Simulation summary

Calculations on LiGa(111) covered by rock-salt NbN(100) with r2SCAN+rVV10 yield a work of separation of 1.41 J/m², a shortest distance across of 1.89 Å and a contact potential of -0.0809 eV.
With MEAM (force field), we obtain for MnFeCo$_2$ [P4/mmm, no. 123] a shear modulus (Hill average) of 60.84 GPa, a Young's modulus (Hill average) of 165.6 GPa, an elastic constant C11 of 332.6 GPa, an elastic constant C12 of 73.89 GPa, an elastic constant C13 of 187.8 GPa and an elastic constant C33 of 219.1 GPa.
Calculations on the Ti$_2$Co(1 0 0) surface [Fd$\bar{3}$m, no. 227] (Ti termination above 2 Co and, on the other side, 4 Ti termination above Ti) with r²SCAN yield a mean surface energy of 2.26 J/m² and a mean tensile surface stress averaged over directions of 2.0 N/m.
Calculations on Sc4Os7Ge6 [Im-3m] with r²SCAN yield a shear modulus of 91.0 GPa, a Young's modulus of 237 GPa, a Poisson ratio of 0.30, a density of 12 g/cm³, a hydrostatic bulk modulus of 200 GPa and a universal anisotropy index of 0.11.